Simulation summary

Within r2SCAN+rVV10, Cs2PbCdBr6 (space group Fm-3m) is found to have a theoretical bandgap of 2.24 eV.
Within PBEsol, GaAs (at 4 GPa) is found to have a theoretical bandgap of 0.81 eV. Experiment gives GaAs (cubic, F-43m) at ambient pressure a band gap of 1.4 eV (298 K).